Within DFT-r2SCAN, VO2F in Cc is found to have a distance to the next valence band of 0.06 eV.
Within DFT-r2SCAN, Ca1 Cu1 Lu1 S2 Se1 in Cmcm, #63 is found to have a distance to the next valence band of 0.00 eV.
Ac2 Hf1 N2 Se2 in I4/mmm, #139 was studied in DFT-r2SCAN, where its distance to the next valence band equals 0.00 eV.
Ag1 I4 K1 Li2 in I-42m, #121 was studied in r²SCAN+rVV10, where its distance to the next valence band equals 0.11 eV.
As2 K3 O5 Rb1 in Cm, #8 was studied in DFT-r2SCAN, where its distance to the next valence band equals 0.50 eV.
Be1 S4 Zn3 in R3m, #160 was studied in DFT-r2SCAN, where its distance to the next valence band equals 0.00 eV.
HoTaO4 in C2/c was studied in DFT-r2SCAN, where its distance to the next valence band equals 0.21 eV.
Within r²SCAN+rVV10, Br2 Ge1 Sm1 Y1 in P3m1, #156 is found to have a distance to the next valence band of 0.00 eV.